Sn3GeS7Se (P3m1, no. 156); HSE (remark: doubtful: it includes the strain energy of another functional's geometry); energy of mixing ΔE_mix (reference states: Sn4S7Se and Ge4S7Se, both in space group P3m1) 24.87 meV/atom